Simulation summary

crystal; symmetry; theory; result
trigonal Sc₃InCN; #164; r2SCAN; "(ρλ)_max (worst transport axis) 506 ×10⁻¹⁶ Ω m²; degree of spin polarization of the current 7 %"
YGaGe; P3m1; r2SCAN; "Y 4d contribution to N(EF) in states per eV per Y atom 0.17; Ga 4s contribution to N(EF) in states per eV per Ga atom 0.030; Ga 4p contribution to N(EF) in states per eV per Ga atom 0.084; Ge 4s contribution to N(EF) in states per eV per Ge atom 0.026; Ge 4p contribution to N(EF) in states per eV per Ge atom 0.055"